Al3InN4 in #8 / GGA-PBEsol / conventional cell volume (16 atoms): 186.2 Å³
WHf5 in #65 / DFT-LDA / conventional cell volume (12 atoms): 237.6 Å³
WAlBa2O6 in #139 / r²SCAN+U / unit cell volume: 251.6 Å³ / number of atoms in the cell: 20 / volume per atom: 12.58 Å³
Cu2MgGeS2Te2 in C2 / SevenNet-l3i5 (machine-learned potential) / unit cell volume (16 atoms): 386.1 Å³
AlMgCuTe3 in #14 / r²SCAN+rVV10 / unit cell volume: 1308 Å³ / number of formula units Z: 8 / volume per atom: 27.25 Å³
TiHfSrPbO6 in #216 / GGA-PBEsol / volume of the conventional unit cell: 517.0 Å³ / number of formula units Z: 4
Cr3Si-type trimolybdenum silicide / GGA-PBEsol / conventional cell volume (Z = 2): 114.9 Å³
AlInPAs in #8 / GFN1-xTB (tight binding) / unit cell volume: 189.5 Å³ / number of formula units Z: 2